First-principles data

SnZnO2 (No. 6) / PBE+D3(BJ) / conventional cell volume (Z = 1): 72.87 Å³ / volume per atom: 18.22 Å³
Pd7Te3 (No. 12) / r²SCAN / conventional cell volume (20 atoms): 358.4 Å³
In5GaAsP3Sb2 (No. 1) / r²SCAN / conventional cell volume: 336.7 Å³ / number of formula units Z: 1
RbPN2 (No. 227) / PET-OMat-S (machine-learned potential) / conventional cell volume: 429.7 Å³ / number of formula units Z: 8
Pt2TiPdSiGe (No. 99) / r²SCAN / conventional cell volume: 93.90 Å³ / number of atoms in the cell: 6
Ti4Mn6AlGe (No. 164) / r²SCAN / conventional cell volume: 172.1 Å³ / number of atoms in the cell: 12 / volume per atom: 14.34 Å³
Sc2HfIn3 (No. 123) / MACE-MPA-0 (machine-learned potential) / conventional cell volume (Z = 1): 133.3 Å³ / volume per atom: 22.21 Å³
cubic CsPbCl3 (Pm-3m) / PBEsol / conventional cell volume (5 atoms): 177.8 Å³